DFT results

crystal	symmetry	theory	remark	result
GdPd$_{2}$Al$_{3}$	P6/mmm	WC	other calculations of this phase find no net moment	total magnetic moment per formula unit 7.06 Bohr magnetons
CoFe	Cmmm	MS2	-	total magnetic moment 4.48 μB/formula unit
Li$_{2}$MoO$_{3}$	C2/m	r2SCAN+U	-	magnetic moment 0.00 μB per formula unit
K$_{2}$Ni(CO$_{3}$)$_{2}$	C2/m	r2SCAN meta-GGA	-	total magnetic moment per formula unit 2.00 Bohr magnetons